Simulation summary

| crystal | space group | functional | V/N [Å3/atom] |
|---|---|---|---|
| NaInGeS3 | P21/m | r2SCAN+rVV10 | 22.1 |